Simulation summary

At the Boltzmann equation in r²SCAN level, magnesium cobaltite (space group Fd-3m) (temperature: 300) shows an isotropic average of the lattice thermal conductivity tensor at room temperature (Boltzmann transport, r2SCAN meta-GGA) of 64.28 W/(m·K), a lowest directional κL at room temperature (r2SCAN, phonon BTE) of 64.28 W/(m·K), a κph anisotropy ratio (max/min, 300 K, r2SCAN-BTE) of 1.00, a mean fractional phonon linewidth at room temperature from r²SCAN Boltzmann transport calculations of 0.39 % and a fraction of the phonon thermal conductivity carried by interband tunneling at room temperature (r2SCAN BTE) of 1.68 %.

At the HSE06+SOC level, electrons in MgSn2O5 (space group Cmcm) shows a maximum power factor divided by relaxation time at room temperature of 2.3 ×10¹⁰ W/(m K² s), a maximum power factor divided by relaxation time at 600 K of 6.3 ×10¹⁰ W/(m K² s) and a maximum power factor divided by relaxation time at 900 K of 11 ×10¹⁰ W/(m K² s).

At the DFT-r2SCAN level, Ti4AlC2Se (space group P-6m2) shows a 3d orbital population per Ti atom (occupied states) of 2.8, a normalized first moment of the occupied Ti 3d projected density of states about EF of -2.56 eV, a 3p orbital population per Al atom (occupied states) of 2.3, a normalized first moment of the occupied Al 3p projected density of states about EF of -2.35 eV, a 2p orbital population per C atom (occupied states) of 3.4 and a normalized first moment of the occupied C 2p projected density of states about EF of -3.49 eV.

At the PBE0 level, a Ge-on-Y substitution complexed with a vacancy on the Y sublattice in C-type yttrium oxide (remark: the host may rearrange around Ge_Y–v_Y(+1)) shows a binding energy (positive = bound) for Ge_Y⁺ + V_Y⁰ ⇌ (Ge_Y-V_Y)⁺ of 1.18 eV.

At the r²SCAN+U level, MgNi2WO6 (space group R3) shows an electron effective mass of 6.70 m0.

According to DFT-r2SCAN, Sc2CuAg3 (space group P4mm) (remark: metallic, and in good metals electrons carry most of the heat) has a bulk-to-shear modulus ratio of 2.47, a speed of sound (longitudinal) of 4.57 km s⁻¹, a transverse elastic wave velocity vt of 2.34 km s⁻¹, an average sound speed v_avg of 2.62 km s⁻¹, a θ_Debye of 300 K and a minimum lattice thermal conductivity κ_min of 0.76 W/(m·K).

At the DFT-HSE06 level, an As-on-Si substitution complexed with a vacancy on the C sublattice in 4H-silicon carbide shows a magnetic moment (q = +3) of 0 Bohr magnetons, a magnetic moment (q = +2) of 1 Bohr magnetons, a magnetic moment (q = +1) of 0 Bohr magnetons, a magnetic moment (q = 0) of 1 Bohr magnetons and a magnetic moment (q = -1) of 0 Bohr magnetons.

At the r²SCAN+rVV10 level, LaAuSbS (space group R-3m) shows a density of states at the Fermi level of 0.26 per eV per atom.